First-principles data

We ran PET-OMat-S (machine-learned potential) on manganese dioxide (MnO2) [No. 102] and found that its unit cell volume (6 atoms) is 58.58 Å³. We ran PBEsol on CaFeF4 [No. 140] and found that its unit cell volume is 302.5 Å³ and its number of formula units Z is 4. When NaLiMgTe2 [No. 119] is calculated with SCAN+rVV10, the unit cell volume (10 atoms) is 285.9 Å³. We ran SevenNet-0 (machine-learned potential) on gallium antimonide (GaSb) [No. 205] and found that its unit cell volume (16 atoms) is 434.9 Å³. We ran r2SCAN on Gd3InO6 [No. 12] and found that its unit cell volume (Z = 4) is 560.0 Å³. We ran LAK on Mg2AuCu3 [R-3m] and found that its unit cell volume (hexagonal axes, Z = 3) is 284.2 Å³. We ran r2SCAN on Hf2Ge3Si [Amm2] and found that its unit cell volume is 208.7 Å³ and its number of atoms in the cell is 12. When SnGe5Si2 [No. 38] is calculated with PBEsol, the unit cell volume is 375.0 Å³, the number of formula units Z is 2 and the volume per atom is 23.44 Å³.